Computed values

formula & space group & case & theory & mean surface energy of the equilibrium shape, from slabs that a learned potential alone relaxed [J/m²] & share of the equilibrium shape on its main form of face, from slabs that a learned potential alone relaxed [%] & flatness of the equilibrium shape, from slabs that a learned potential alone relaxed & elongation of the equilibrium shape, from slabs that a learned potential alone relaxed & sphericity of the equilibrium shape, from slabs that a learned potential alone relaxed & share of the equilibrium shape on {001}, from slabs that a learned potential alone relaxed [%] \\
\hline
UAsTe & P4/nmm & face: (0 0 1) & PET-OMat, on slabs that it relaxed and DFT didn't & 0.40 & 58 & 3.44 & 1 & 0.74 & 58 \\